Computed values

Q: What does r²SCAN+rVV10 give for amorphous C (2.484 g/cc) (remark: a learned potential made the glass)?
A: The harmonic specific heat at 500 K is 1.25 J g⁻¹ K⁻¹ and the harmonic specific heat at 600 K is 1.42 J g⁻¹ K⁻¹.

Task: estimate the r2SCAN result for amorphous W0.8Cu0.15P0.05 (remark: a learned potential made the glass).
Answer: harmonic specific heat at 100 K 0.108 J g⁻¹ K⁻¹, harmonic specific heat at 150 K 0.131 J g⁻¹ K⁻¹, harmonic specific heat at 200 K 0.141 J g⁻¹ K⁻¹, harmonic specific heat at 250 K 0.147 J g⁻¹ K⁻¹, harmonic specific heat at 300 K 0.150 J g⁻¹ K⁻¹ and harmonic specific heat at 400 K 0.153 J g⁻¹ K⁻¹

Q: What does r²SCAN+rVV10 give for amorphous Zr0.9Ge0.05Hf0.05O2 (remark: a learned potential made the glass)?
A: The harmonic specific heat at 500 K is 0.528 J g⁻¹ K⁻¹ and the harmonic specific heat at 600 K is 0.545 J g⁻¹ K⁻¹.

Task: estimate the r²SCAN+rVV10 result for amorphous La0.54Hf0.46O1.73 (remark: a learned potential made the glass).
Answer: harmonic specific heat at 500 K 0.339 J g⁻¹ K⁻¹ and harmonic specific heat at 600 K 0.347 J g⁻¹ K⁻¹

Q: What does r²SCAN+rVV10 give for amorphous P–Te (10 at.% P and 90 at.% Te) (remark: a learned potential made the glass)?
A: The harmonic specific heat at 500 K is 0.209 J g⁻¹ K⁻¹ and the harmonic specific heat at 600 K is 0.210 J g⁻¹ K⁻¹.

Task: estimate the r2SCAN result for amorphous Ni85N15 (remark: a learned potential made the glass; some cells are partly ordered).
Answer: harmonic specific heat at 100 K 0.242 J g⁻¹ K⁻¹, harmonic specific heat at 150 K 0.324 J g⁻¹ K⁻¹, harmonic specific heat at 200 K 0.371 J g⁻¹ K⁻¹, harmonic specific heat at 250 K 0.401 J g⁻¹ K⁻¹, harmonic specific heat at 300 K 0.421 J g⁻¹ K⁻¹ and harmonic specific heat at 400 K 0.444 J g⁻¹ K⁻¹

Q: What does r²SCAN+rVV10 give for amorphous Si0.6Mg0.4O1.6 (remark: a learned potential made the glass)?
A: The harmonic specific heat at 100 K is 0.275 J g⁻¹ K⁻¹, the harmonic specific heat at 150 K is 0.446 J g⁻¹ K⁻¹, the harmonic specific heat at 200 K is 0.587 J g⁻¹ K⁻¹, the harmonic specific heat at 250 K is 0.700 J g⁻¹ K⁻¹, the harmonic specific heat at 300 K is 0.791 J g⁻¹ K⁻¹ and the harmonic specific heat at 400 K is 0.924 J g⁻¹ K⁻¹.

Q: What does r2SCAN give for amorphous W0.52Ta0.26Si0.15P0.07 (remark: a learned potential made the glass)?
A: The harmonic specific heat at 100 K is 0.104 J g⁻¹ K⁻¹, the harmonic specific heat at 150 K is 0.129 J g⁻¹ K⁻¹, the harmonic specific heat at 200 K is 0.142 J g⁻¹ K⁻¹, the harmonic specific heat at 250 K is 0.150 J g⁻¹ K⁻¹, the harmonic specific heat at 300 K is 0.155 J g⁻¹ K⁻¹ and the harmonic specific heat at 400 K is 0.160 J g⁻¹ K⁻¹.

Q: What does r²SCAN+rVV10 give for amorphous Si0.17B0.74O0.09 (2.063 g/cc) (remark: a learned potential made the glass)?
A: The harmonic specific heat at 100 K is 0.265 J g⁻¹ K⁻¹, the harmonic specific heat at 150 K is 0.488 J g⁻¹ K⁻¹, the harmonic specific heat at 200 K is 0.698 J g⁻¹ K⁻¹, the harmonic specific heat at 250 K is 0.879 J g⁻¹ K⁻¹, the harmonic specific heat at 300 K is 1.03 J g⁻¹ K⁻¹ and the harmonic specific heat at 400 K is 1.25 J g⁻¹ K⁻¹.

Task: estimate the r²SCAN+rVV10 result for amorphous SiCaOxNy (Si:Ca = 77:23, O:N = 48:52) (remark: a learned potential made the glass).
Answer: harmonic specific heat at 500 K 0.925 J g⁻¹ K⁻¹ and harmonic specific heat at 600 K 0.983 J g⁻¹ K⁻¹

Task: estimate the r2SCAN result for amorphous Fe66B26Ga8 (remark: a learned potential made the glass).
Answer: harmonic specific heat at 500 K 0.515 J g⁻¹ K⁻¹ and harmonic specific heat at 600 K 0.525 J g⁻¹ K⁻¹

Task: estimate the r²SCAN+rVV10 result for amorphous Si-H-N (20 at.% H and 12 at.% N, balance Si, 2.412 g/cc) (remark: a learned potential made the glass).
Answer: harmonic specific heat at 100 K 0.283 J g⁻¹ K⁻¹, harmonic specific heat at 150 K 0.453 J g⁻¹ K⁻¹, harmonic specific heat at 200 K 0.592 J g⁻¹ K⁻¹, harmonic specific heat at 250 K 0.700 J g⁻¹ K⁻¹, harmonic specific heat at 300 K 0.783 J g⁻¹ K⁻¹ and harmonic specific heat at 400 K 0.894 J g⁻¹ K⁻¹

Q: What does r²SCAN+rVV10 give for amorphous silicon boron yttrium oxide (B/(Si+B+Y) = 0.36, Y/(Si+B+Y) = 0.13) (remark: a learned potential made the glass)?
A: The harmonic specific heat at 500 K is 0.912 J g⁻¹ K⁻¹ and the harmonic specific heat at 600 K is 0.975 J g⁻¹ K⁻¹.

Task: estimate the r²SCAN+rVV10 result for amorphous SiBOxNy (Si:B = 94:6, O:N = 18:82) (remark: a learned potential made the glass).
Answer: harmonic specific heat at 100 K 0.165 J g⁻¹ K⁻¹, harmonic specific heat at 150 K 0.316 J g⁻¹ K⁻¹, harmonic specific heat at 200 K 0.459 J g⁻¹ K⁻¹, harmonic specific heat at 250 K 0.586 J g⁻¹ K⁻¹, harmonic specific heat at 300 K 0.694 J g⁻¹ K⁻¹ and harmonic specific heat at 400 K 0.859 J g⁻¹ K⁻¹

Task: estimate the r²SCAN+rVV10 result for amorphous As0.19Te0.13Se0.37S0.31 (remark: a learned potential made the glass).
Answer: harmonic specific heat at 500 K 0.347 J g⁻¹ K⁻¹ and harmonic specific heat at 600 K 0.350 J g⁻¹ K⁻¹

Task: estimate the r²SCAN+rVV10 result for amorphous aluminum hafnium silicon lanthanum oxide (Hf/(Al+Hf+Si+La) = 0.26, Si/(Al+Hf+Si+La) = 0.12, La/(Al+Hf+Si+La) = 0.08) (remark: a learned potential made the glass).
Answer: harmonic specific heat at 500 K 0.555 J g⁻¹ K⁻¹ and harmonic specific heat at 600 K 0.581 J g⁻¹ K⁻¹

Task: estimate the r²SCAN+rVV10 result for amorphous In0.4Ga0.32Zn0.28O1.36 (remark: a learned potential made the glass).
Answer: harmonic specific heat at 100 K 0.191 J g⁻¹ K⁻¹, harmonic specific heat at 150 K 0.277 J g⁻¹ K⁻¹, harmonic specific heat at 200 K 0.343 J g⁻¹ K⁻¹, harmonic specific heat at 250 K 0.390 J g⁻¹ K⁻¹, harmonic specific heat at 300 K 0.425 J g⁻¹ K⁻¹ and harmonic specific heat at 400 K 0.468 J g⁻¹ K⁻¹

Task: estimate the r²SCAN+rVV10 result for amorphous Ge0.36Se0.14S0.5 (remark: a learned potential made the glass).
Answer: harmonic specific heat at 100 K 0.254 J g⁻¹ K⁻¹, harmonic specific heat at 150 K 0.330 J g⁻¹ K⁻¹, harmonic specific heat at 200 K 0.375 J g⁻¹ K⁻¹, harmonic specific heat at 250 K 0.403 J g⁻¹ K⁻¹, harmonic specific heat at 300 K 0.421 J g⁻¹ K⁻¹ and harmonic specific heat at 400 K 0.440 J g⁻¹ K⁻¹

Task: estimate the r²SCAN+rVV10 result for amorphous HfZrYSiOxNy (Hf:Zr:Y:Si = 54:20:15:11, O:N = 65:35) (remark: a learned potential made the glass).
Answer: harmonic specific heat at 100 K 0.130 J g⁻¹ K⁻¹, harmonic specific heat at 150 K 0.195 J g⁻¹ K⁻¹, harmonic specific heat at 200 K 0.245 J g⁻¹ K⁻¹, harmonic specific heat at 250 K 0.284 J g⁻¹ K⁻¹, harmonic specific heat at 300 K 0.313 J g⁻¹ K⁻¹ and harmonic specific heat at 400 K 0.350 J g⁻¹ K⁻¹

Task: estimate the r²SCAN+rVV10 result for amorphous Nb32Ba9Te59 oxide (remark: a learned potential made the glass).
Answer: harmonic specific heat at 100 K 0.189 J g⁻¹ K⁻¹, harmonic specific heat at 150 K 0.265 J g⁻¹ K⁻¹, harmonic specific heat at 200 K 0.321 J g⁻¹ K⁻¹, harmonic specific heat at 250 K 0.363 J g⁻¹ K⁻¹, harmonic specific heat at 300 K 0.394 J g⁻¹ K⁻¹ and harmonic specific heat at 400 K 0.434 J g⁻¹ K⁻¹

Q: What does r²SCAN+rVV10 give for amorphous AlSiOxNy (Al:Si = 82:18, O:N = 50:50) (remark: a learned potential made the glass)?
A: The harmonic specific heat at 500 K is 0.999 J g⁻¹ K⁻¹ and the harmonic specific heat at 600 K is 1.06 J g⁻¹ K⁻¹.

Task: estimate the r²SCAN+rVV10 result for amorphous Al0.73Hf0.2Y0.07O1.6 (remark: a learned potential made the glass).
Answer: harmonic specific heat at 100 K 0.168 J g⁻¹ K⁻¹, harmonic specific heat at 150 K 0.276 J g⁻¹ K⁻¹, harmonic specific heat at 200 K 0.370 J g⁻¹ K⁻¹, harmonic specific heat at 250 K 0.446 J g⁻¹ K⁻¹, harmonic specific heat at 300 K 0.505 J g⁻¹ K⁻¹ and harmonic specific heat at 400 K 0.585 J g⁻¹ K⁻¹

Q: What does r²SCAN+rVV10 give for amorphous Ga0.12As0.33Se0.55 (remark: a learned potential made the glass)?
A: The harmonic specific heat at 100 K is 0.225 J g⁻¹ K⁻¹, the harmonic specific heat at 150 K is 0.269 J g⁻¹ K⁻¹, the harmonic specific heat at 200 K is 0.291 J g⁻¹ K⁻¹, the harmonic specific heat at 250 K is 0.303 J g⁻¹ K⁻¹, the harmonic specific heat at 300 K is 0.309 J g⁻¹ K⁻¹ and the harmonic specific heat at 400 K is 0.316 J g⁻¹ K⁻¹.

Task: estimate the r²SCAN+rVV10 result for amorphous Si91Zr9 oxynitride with 50% N (remark: a learned potential made the glass).
Answer: harmonic specific heat at 100 K 0.194 J g⁻¹ K⁻¹, harmonic specific heat at 150 K 0.333 J g⁻¹ K⁻¹, harmonic specific heat at 200 K 0.457 J g⁻¹ K⁻¹, harmonic specific heat at 250 K 0.564 J g⁻¹ K⁻¹, harmonic specific heat at 300 K 0.654 J g⁻¹ K⁻¹ and harmonic specific heat at 400 K 0.789 J g⁻¹ K⁻¹